{"compound": "Ca3LaIn4", "space_group": "R-3m", "method": "DFT-r2SCAN", "total spin moment per formula unit [μB]": 0.00}
{"compound": "SrCaTl₁₄ intermetallic", "space_group": "P4/mmm", "method": "DFT-r2SCAN", "total spin moment per formula unit [μB]": 0.00}
{"compound": "CaEu₃Sb₃Te", "space_group": "Pm3̄m", "method": "DFT-r2SCAN", "total spin moment per formula unit [μB]": 0.00}
{"compound": "BeAl₂B₂ (beryllium aluminum boride)", "space_group": "Cmmm", "method": "DFT-r2SCAN", "total spin moment per formula unit [μB]": 0.00}
{"compound": "Ag₈Ru₈O₂₇ (silver ruthenium oxide)", "space_group": "P1", "method": "DFT-r2SCAN", "remark": "the magnetic order is undecided", "total spin moment per formula unit [μB]": 2.99}
{"compound": "Ga₂Ti₂O₇ (gallium titanium oxide)", "space_group": "C2/m", "method": "DFT-r2SCAN", "total spin moment per formula unit [μB]": 0.00}
{"compound": "In₂MnCuF₆ (indium manganese copper fluoride)", "space_group": "Fm3̄m", "method": "OFR2", "remark": "another spin order may be lower", "total spin moment per formula unit [μB]": 4.0}
{"compound": "LiGeBr₃", "space_group": "Pna2₁", "method": "r²SCAN+rVV10", "total spin moment per formula unit [μB]": 0.00}
{"compound": "CaPbBr₄ (calcium lead bromide)", "space_group": "Pnc2", "method": "rev-vdW-DF2", "total spin moment per formula unit [μB]": 0.00}
{"compound": "Rb₃Mo₂Cl₉ (rubidium molybdenum chloride)", "space_group": "P6₃/mmc", "method": "r²SCAN+U+rVV10", "total spin moment per formula unit [μB]": 0.00}
{"compound": "CuBeGaSe3", "space_group": "Cm", "method": "DFT-HSE06", "total spin moment per formula unit [μB]": 0.00}
{"compound": "Co₇Pt₂₄Si (cobalt platinum silicide)", "space_group": "Pm3̄m", "method": "DFT-r2SCAN", "total spin moment per formula unit [μB]": 21.52}
{"compound": "CaSbO₂Cl", "space_group": "Cmcm", "method": "r²SCAN+rVV10", "total spin moment per formula unit [μB]": 0.00}
{"compound": "Ca₃LaSn₄ intermetallic", "space_group": "Pmm2", "method": "MS2", "total spin moment per formula unit [μB]": 0.00}
{"compound": "SmNiFeSn2", "space_group": "I-4m2", "method": "DFT-r2SCAN", "remark": "another spin order may be lower", "total spin moment per formula unit [μB]": 8.31}
{"compound": "LaSc2O4", "space_group": "Cmcm", "method": "DFT-r2SCAN", "total spin moment per formula unit [μB]": 0.00}
{"compound": "ZnAl₃ intermetallic", "space_group": "Pm3̄m", "method": "DFT-r2SCAN", "total spin moment per formula unit [μB]": 0.00}
{"compound": "MgBe4O5", "space_group": "I-4", "method": "DFT-r2SCAN", "total spin moment per formula unit [μB]": 0.00}
{"compound": "YOBr", "space_group": "R3̄m", "method": "DFT-r2SCAN", "total spin moment per formula unit [μB]": 0.00}
{"compound": "AgBS₂", "space_group": "I4̄2d", "method": "r²SCAN+rVV10", "total spin moment per formula unit [μB]": 0.00}
{"compound": "cubic RbMnCl₃", "method": "DFT-r2SCAN", "total spin moment per formula unit [μB]": 0.00}
{"compound": "CaSe (calcium selenide)", "space_group": "R3̄m", "method": "DFT-r2SCAN", "total spin moment per formula unit [μB]": 0.00}
{"compound": "CoNi₂Zn₈ intermetallic", "space_group": "Immm", "method": "DFT-r2SCAN", "total spin moment per formula unit [μB]": 0.00}
{"compound": "Sc₃MgCo₈ intermetallic", "space_group": "R3m", "method": "DFT-r2SCAN", "total spin moment per formula unit [μB]": 10.00}